Computed values

According to r2SCAN, orthorhombic LaScO3 [Pnma] (at 300 K) has a lattice thermal conductivity of 5.2 W/(m K), an isotopically pure lattice thermal conductivity of 5.2 W/(m K), a lattice thermal conductivity in 100 nm grains of 3.1 W/(m K), a lattice thermal diffusivity of 2.0 mm²/s, an isochoric heat capacity of 2.53 MJ/(m³ K) and a heat capacity weighted anharmonic linewidth percent of frequency of 2.6. At the r2SCAN+rVV10 level, Ca3Cu2O4Br2 [I4/mmm] (calculated at 600 K) shows a lattice thermal conductivity of 2.1 W/(m K), an isotopically pure lattice thermal conductivity of 2.1 W/(m K), a lattice thermal conductivity in 100 nm grains of 1.9 W/(m K), a lattice thermal diffusivity of 0.83 mm²/s, an isochoric heat capacity of 2.54 MJ/(m³ K) and a heat capacity weighted anharmonic linewidth percent of frequency of 7.4. According to r2SCAN+rVV10, SrYAgTe2Se [Cmcm] (at 300 K) has a lattice thermal conductivity (a) of 1.9 W/(m K), a lattice thermal conductivity (b) of 1.2 W/(m K) and a lattice thermal conductivity (c) of 1.4 W/(m K). According to r2SCAN+rVV10, BiMnSe2Br [Pnma] (at 300 K) has a lattice thermal conductivity of 1.1 W/(m K), an isotopically pure lattice thermal conductivity of 1.1 W/(m K), a lattice thermal conductivity in 100 nm grains of 0.87 W/(m K), a lattice thermal diffusivity of 0.68 mm²/s, an isochoric heat capacity of 1.58 MJ/(m³ K) and a heat capacity weighted anharmonic linewidth percent of frequency of 3.8. At the r2SCAN level, LaYO2(O2) [Cm] (at 600 K) shows a lattice thermal conductivity of 4.1 W/(m K), an isotopically pure lattice thermal conductivity of 4.1 W/(m K), a lattice thermal conductivity in 100 nm grains of 3.2 W/(m K), a lattice thermal diffusivity of 1.5 mm²/s, an isochoric heat capacity of 2.76 MJ/(m³ K) and a heat capacity weighted anharmonic linewidth percent of frequency of 5.3. At the r2SCAN level, Al2S3 [I41/amd] (at 600 K) shows a lattice thermal conductivity (a) of 3.2 W/(m K), a lattice thermal conductivity (b) of 3.2 W/(m K) and a lattice thermal conductivity (c) of 3.1 W/(m K). According to r2SCAN, HoBi2O4Cl [P4/mmm] (at 300 K) has a lattice thermal conductivity of 6.6 W/(m K), an isotopically pure lattice thermal conductivity of 6.7 W/(m K), a lattice thermal conductivity in 100 nm grains of 4.9 W/(m K), a lattice thermal diffusivity of 3.1 mm²/s, an isochoric heat capacity of 2.13 MJ/(m³ K) and a heat capacity weighted anharmonic linewidth percent of frequency of 2.7. At the r2SCAN level, Ca2MnAs2 [Cmc21] (calculated at 600 K) shows a lattice thermal conductivity of 1.5 W/(m K), an isotopically pure lattice thermal conductivity of 1.5 W/(m K), a lattice thermal conductivity in 100 nm grains of 1.3 W/(m K), a lattice thermal diffusivity of 0.92 mm²/s, an isochoric heat capacity of 1.67 MJ/(m³ K) and a heat capacity weighted anharmonic linewidth percent of frequency of 2.9. At the r2SCAN level, Ba3Si2B6O16 [P-1] (calculated at 600 K) shows a lattice thermal conductivity (a) of 2.6 W/(m K), a lattice thermal conductivity (b) of 1.2 W/(m K) and a lattice thermal conductivity (c) of 2.6 W/(m K). At the r2SCAN+rVV10 level, BaP [P-62m] (calculated at 300 K) shows a lattice thermal conductivity of 2.5 W/(m K), an isotopically pure lattice thermal conductivity of 2.5 W/(m K), a lattice thermal conductivity in 100 nm grains of 1.7 W/(m K), a lattice thermal diffusivity of 2.1 mm²/s, an isochoric heat capacity of 1.19 MJ/(m³ K) and a heat capacity weighted anharmonic linewidth percent of frequency of 3.7. At the r2SCAN level, Mg2Al3TiS8 [R-3m] (calculated at 600 K) shows a lattice thermal conductivity of 3.8 W/(m K), an isotopically pure lattice thermal conductivity of 3.8 W/(m K), a lattice thermal conductivity in 100 nm grains of 2.9 W/(m K), a lattice thermal diffusivity of 1.8 mm²/s, an isochoric heat capacity of 2.08 MJ/(m³ K) and a heat capacity weighted anharmonic linewidth percent of frequency of 4.2. According to r2SCAN, YZn3N3 [P63/mmc] (at 300 K) has a lattice thermal conductivity of 6.6 W/(m K), an isotopically pure lattice thermal conductivity of 6.8 W/(m K), a lattice thermal conductivity in 100 nm grains of 5.1 W/(m K), a lattice thermal diffusivity of 2.4 mm²/s, an isochoric heat capacity of 2.75 MJ/(m³ K) and a heat capacity weighted anharmonic linewidth percent of frequency of 2.6.